Calculated properties

K2GeAs2 in Ibam, electrons
functional: HSE06+SOC
S (900 K, doping 1e+18 cm⁻³): -743 μV K⁻¹
S (900 K, doping 1e+19 cm⁻³): -545 μV K⁻¹
S (900 K, doping 1e+20 cm⁻³): -349 μV K⁻¹
S (900 K, doping 1e+21 cm⁻³): -167 μV K⁻¹

Sc12Cu5In in Immm, no. 71
functional: DFT (r2SCAN)
CIE L*: 78
a*: 1
CIE b*: 6
CIELAB chroma: 6

stannite Ag2CdGeSe4 in I-42m, no. 121
functional: hybrid DFT (HSE06)
calculated band gap: 0.87 eV

Y5CuAl4 in P4/mmm, no. 123
functional: DFT (r2SCAN)
remark: metallic, and in good metals electrons carry most of the heat
ratio of bulk to shear moduli (K/G): 2.08
longitudinal wave velocity: 4.97 km s⁻¹
shear-wave speed cs: 2.69 km s⁻¹
mean sound velocity vm: 3.00 km s⁻¹
TD: 315 K
κL,min: 0.71 W m⁻¹ K⁻¹

PuMnAl2 in Cmcm, no. 63
functional: DFT (r2SCAN)
calculated band gap: 0.00 eV

VFe2B4(1 1 2) surface in Immm, no. 71, terminated by B over FeB
functional: DFT (r2SCAN)
E_surf: 2.32 J/m²

Sb2Te3 on BiOI
functional: r²SCAN+rVV10 with HSE06 band edges
remark: this method failed a lab check: barrier for holes
valence band step from Sb2Te3 to BiOI: -1.653 eV

YAu2Tl in Fm-3m
functional: DFT-PBEsol
lowest zone-center optical phonon frequency (negative if imaginary): 69.99 cm⁻¹

SrPtSi in P2_13, no. 198
functional: DFT (r2SCAN)
Drude plasma energy: 2.7 eV
rms Fermi velocity: 0.62 ×10⁶ m/s
total DOS at the Fermi level (both spins): 0.17 per eV per atom
electron-phonon coupling strength: 0.16
transport e-ph coupling strength (λtr): 0.16
phonon energy at 50% of the integrated transport EPC strength λtr: 14 meV

Mn2Ti3O8 in C2/m, no. 12
functional: r²SCAN+U
E_f: -2.91 eV atom⁻¹

MgSb4Se7 in C2/m
functional: HSE06+SOC
σ/τ (no doping, third principal direction, T = 300 K): 4.2e-06 ×10¹⁸ per Ω m s
σ/τ (no doping, third principal direction, T = 600 K): 0.0038 ×10¹⁸ per Ω m s
σ/τ (no doping, third principal direction, T = 900 K): 0.046 ×10¹⁸ per Ω m s

DyCuW2O8 in P-1, no. 2
functional: DFT (r2SCAN)
elastic stiffness C45: -15.3 GPa
elastic stiffness C46: -0.4 GPa
elastic stiffness C56: 9.2 GPa

NaMgBi in P4/nmm, no. 129
functional: r²SCAN+rVV10
distance to the convex hull: 0.0 meV per atom
cohesive energy: 2.35 eV atom⁻¹
ρ_calc: 4.99 g/cm³
formation enthalpy with spin-orbit coupling: -0.498 eV atom⁻¹

CsFe2S3 in Cmcm, no. 63
functional: hybrid DFT (HSE06)
calculated band gap: 2.48 eV

C30H20Cl2 in P-1
functional: r²SCAN+rVV10
calculated minimum direct energy gap: 1.79 eV

Y2Pt4Ga3Si in P-4m2
functional: DFT (r2SCAN)
unscreened intraband plasma energy: 3.92 eV
minimum Drude plasma frequency over polarization directions: 2.10 eV
lowest plasmon excitation energy: 15.94 eV
plasmonic figure of merit −ε′/ε″ at 633 nm: 0.48
total solar absorptance of an opaque surface: 39 %
VLT (10 nm film): 35 %

SrAuIn4 in Cmcm
functional: DFT (r2SCAN)
elastic stiffness C11: 88.2 GPa
elastic stiffness C12: 29.9 GPa
elastic stiffness C13: 48.8 GPa
elastic stiffness C22: 99.5 GPa
elastic stiffness C23: 25.2 GPa
elastic stiffness C33: 75.9 GPa

interface between crystalline Ir3Tc and a-Al2O3, with 2 O/nm² at the interface
functional: DFT (r2SCAN)
remark: a learned potential made the glass
metal work function after separation from the dielectric: 5.688 eV
work of separation W_sep without relaxation: 1.549 J/m²

OsSbTe in P2_1/c, no. 14, holes
functional: r²SCAN+SOC
remark: The undoped crystal's own electrons and holes change the coefficient by 10 μV/K or more up to 10¹⁹ per cm³ at 900 K, and the second set's often at heavier doping and lower temperature too. Those values hang on the gap, and on giving electrons and holes the same relaxation time. r2SCAN usually makes a gap too narrow. HSE06 gives these bands a gap of 1.34 eV
S (900 K, doping 1e+18 cm⁻³): 259 μV K⁻¹
S (900 K, doping 1e+19 cm⁻³): 540 μV K⁻¹
S (900 K, doping 1e+20 cm⁻³): 368 μV K⁻¹
S (900 K, doping 1e+21 cm⁻³): 174 μV K⁻¹

CaRhZn in Imma, no. 74
functional: DFT (r2SCAN)
volume-normalized absorption cross section of a small nanosphere in water (400–700 nm): 21 μm²/μm³
volume-normalized absorption cross section of a small nanosphere in water (700–1350 nm): 5.4 μm²/μm³

Ti2Ni3Bi3 in P-31m, no. 162
functional: r²SCAN+rVV10
largest atomic magnetic moment: 0.23 μ_B
magnetic polarization J: 0.01 T
absolute value of the spin polarization at EF: 1 %

Fe3AlO6 in Ia-3, no. 206
functional: r²SCAN+U, by a search for non-collinear orders
net magnetic moment (non-collinear calculation): 0.00 μB per formula unit

Sr4MnTiO8 in Cmmm, no. 65, neutral manganese-site vacancy, Mn-rich limit
functional: r²SCAN+U
change in total magnetic moment: 3 μ_B

CsCaInS3 in C2/c, no. 15
functional: vdW-DF3-opt2
V/N: 31.3 Å³/atom

Cu3PSe2S2 in Pmn21, interstitial Cu, in the growth that favours it most
functional: r²SCAN with HSE06 band edges
E_f(q = +1, EF = E_VBM): 0.81 eV
E_f(q = 0, EF = E_VBM): 1.67 eV
E_f(q = -1, EF = E_VBM): 2.73 eV

amorphous 76.5ZnO–14.8In2O3–8.6Ga2O3 (mol%)
functional: r²SCAN+rVV10
remark: a learned potential made the glass
density d: 5.94 g/cm³

KMgF3(100) (Pm-3m)/PbTiO3(100) (P4mm) interface
functional: r²SCAN+rVV10 with HSE06 band edges
valence band step from PbTiO3 to KMgF3: -3.93 eV
conduction band step from PbTiO3 to KMgF3: 3.01 eV

W2RuPt in P4/mmm, no. 123
functional: PET-OMAD-S (machine-learned potential)
bulk modulus K: 305 GPa

C13H16N2S in P-1
functional: r²SCAN+rVV10
n-type DOS effective mass: 4.7 m_0
Nc at room temperature: 2.5e+20 cm^-3
E_CB2 − E_CB1: 0.02 eV
effective mass of a hole (m*h): 7.3 m_0
hole density-of-states effective mass: 6.6 m_0
effective density of states in the valence band at room temperature: 4.3e+20 cm^-3

ordered Mg0.75Zn0.25O in Pmmm, no. 47, -1% (100) biaxial strain
functional: DFT (LDA)
ΔE vs. the undeformed cell: 2.185 meV per atom
half-trace of the in-plane stress tensor (compression negative): -3.854 GPa

1L SnO in contact with 1T-TaSe2
functional: r²SCAN+rVV10 with HSE06 band edges
remark: this method failed a lab check: a barrier's change between two contacts, against spectra
φBn: 2.628 eV
φBp: 1.361 eV

NbPdGe in Pnma, no. 62
functional: DFT (r2SCAN)
volume-normalized absorption cross section of a small nanosphere in water (400–700 nm): 13 μm²/μm³
volume-normalized absorption cross section of a small nanosphere in water (700–1350 nm): 4.4 μm²/μm³